{"formula": "Rb₂Ni₃Se₄", "sg": "Fddd, no. 70", "xc": "r²SCAN", "elastic constant (C44) [GPa]": 7.8, "elastic constant (C55) [GPa]": 5.8, "elastic constant (C66) [GPa]": 16.4}